| crystal | symmetry | case | method | remark | result | observed |
|---|---|---|---|---|---|---|
| NNb3Os (310) | Im-3, No. 204 | - | DFT-r2SCAN | - | surface energy 2.28 J/m^2 | - |
| WC-type niobium(III) nitride (10-10) | - | N-terminated, with Nb beneath | DFT-r2SCAN | - | work function 5.50 eV | NbN (phase not stated): work function 3.92 eV |
| tetragonal strontium molybdate(VI) | - | carbon incorporated on the oxygen sublattice (C_O), in the growth environment that most promotes this defect | r²SCAN with HSE06 band edges | further charges may be stable | formation energy with the Fermi level at midgap 3.67 eV | - |
| Br2CSe4 | Pna21, No. 33 | - | r²SCAN+rVV10 | - | computed bandgap 1.77 eV | - |
| AuRbSe | Cmcm, No. 63 | - | r²SCAN+rVV10 | - | D_calc 6.40 g/cm^3; decomposition energy (negative if stable) -43 meV atom⁻¹; energy of cohesion 3.26 eV/atom | - |
| AgAuZnZr | F-43m, No. 216 | - | DFT-r2SCAN | - | DOS at EF 0.39 per eV per atom | - |
| Pb7SnTe8 | P4/mmm, No. 123 | - | DFT-PBEsol | - | lowest optical-branch frequency at the BZ center (negative for an imaginary mode) 20.41 cm-1 | - |
| BiLi4S8Y3 | R-3m, No. 166 | - | DFT-r2SCAN | - | first-neighbor distance r(Li–S) 2.70 Å; first-neighbor distance r(Y–S) 2.74 Å; first-neighbor distance r(Bi–S) 2.79 Å | - |
| Ba4Fe2S4I5 | I4/m | - | r²SCAN+SOC | - | Fe orbital magnetic moment (spin quantization axis along [−0.92 1 0.08]) 0.044 μ_B; Fe orbital magnetic moment (spin quantization axis along [1 0.92 0.08]) 0.029 μ_B | - |
| Ru3Ta | Pm-3m, No. 221 | at the lattice parameters of VRu3 | HISS | - | bulk modulus B0 470 GPa | - |
| LaScO3/PbZr0.25Sn0.75O3 heterojunction, pseudomorphic on LaScO3(001) | - | - | a dielectric-dependent hybrid+SOC | - | valence band step from PbZr0.25Sn0.75O3 to LaScO3 -0.458 eV; computed Eg(LaScO3) 6.168 eV; computed Eg(PbZr0.25Sn0.75O3) 3.424 eV | - |
| K3Mn2O8 | R-3m, No. 166 | - | r²SCAN+U | - | Vzz at the Mn nucleus 5.35 ×10²¹ V/m²; electric field gradient asymmetry η at the manganese nucleus 0.11; magnitude of the Mn quadrupole coupling constant 42.7 MHz; highest pure quadrupole resonance frequency of manganese 12.8 MHz | - |
| La3STe2 | P-3m1, No. 164 | under 6 GPa | DFT (LDA) | - | density of states within about 0.2 eV of the Fermi energy 0.587 states/eV per atom | - |
| MnP-type PtGe | Pnma | (011) surface | DFT-r2SCAN | - | surface energy 0.96 J/m^2 | - |
| Ca6Al2O | C2/m | (31-1) surface, ending in Ca over Ca and Ca | DFT-r2SCAN | - | Δz of surface Ca (positive away from the slab center) -0.13 Å | - |
| TiTeF8 | P21 | - | r²SCAN+rVV10 | - | enthalpy of formation -2.96 eV/atom | - |
| LiH2At | Cmcm | - | r²SCAN shifted to the HSE06 gap+SOC | - | refractive index for 589 nm light polarised parallel to the a-axis 1.93; nb(589 nm) 1.88; refractive index along the c axis at 589 nm 1.95 | - |
| InPd2Sr6 | Immm, No. 71 | - | DFT-r2SCAN | - | mean net atomic charge of Sr from Bader analysis 1.09 e; mean net atomic charge of Pd from Bader analysis -1.91 e; mean net atomic charge of In from Bader analysis -2.26 e | - |
| Br6Cu2K2Mn | C2/m, No. 12 | - | DFT-HSE06 | - | largest magnitude of the magnetisation integrated over one Mn-centred atomic sphere 4.55 μ_B | - |
| BaO10Sc2Si3 | P21/m, No. 11 | missing oxygen atom (V_O), Wyckoff position 4f (0.46, 0.14, 0.17), growth conditions most favorable for the defect | r²SCAN with HSE06 band edges | further charges may be stable | formation energy with the Fermi level at midgap 0.28 eV | - |
| MgS2Te2Zn3 | Pm, No. 6 | - | DFT-r2SCAN | - | unit-cell parameter a 6.676 Å; lattice parameter b 4.088 Å; unit-cell parameter c 7.249 Å; D_calc 4.530 g/cm^3; average nearest-neighbor distance ⟨dNN⟩ 2.442 Å; β (conventional cell) 90.43 degrees | - |
| Mg2Ga2S5 | P-3m1 | - | DFT (LDA) | doubtful: it includes the strain energy of another functional's geometry | enthalpy of formation -1.13 eV/atom | - |
| As2Ga4InP3 | R3m, No. 160 | - | r²SCAN+rVV10 | - | conduction-band effective mass 0.16 m₀ | - |
| Zr2InAl | I-4m2 | V substituting for Zr (site 1 of 2), 1 in 18 | DFT-HSE06 | - | density of states within about 0.4 eV of the Fermi energy 0.380 states/eV per atom | - |